First-principles data

Q: What does r2SCAN meta-GGA give for BaBe2(BO3)2 in Fddd?
A: The quadrupole coupling size (Be) is 0.319 MHz, the highest NQR line (Be) is 0.169 MHz, the field gradient Vzz (B) is 2.80 ×10²¹ V/m², the field gradient's asymmetry (B) is 0.15, the quadrupole coupling size (B) is 2.75 MHz and the highest NQR line (B) is 1.38 MHz.

Q: What does r2SCAN meta-GGA give for K2Al2O(PO4)2 in P-1?
A: The quadrupole coupling size (Al) is 8.63 MHz, the highest NQR line (Al) is 2.58 MHz, the field gradient Vzz (P) is -4.36 ×10²¹ V/m² and the field gradient's asymmetry (P) is 0.21.